With r²SCAN, we obtain for rhombohedral Cu3Co4 [R-3m] a volume of the conventional unit cell (hexagonal axes) of 231.8 Å³, a number of formula units Z of 3 and a volume per atom of 11.04 Å³.

Calculations on monoclinic N2O2CoF4 [P2/m] with r2SCAN+U+rVV10 yield a volume of the conventional unit cell (Z = 2) of 247.1 Å³.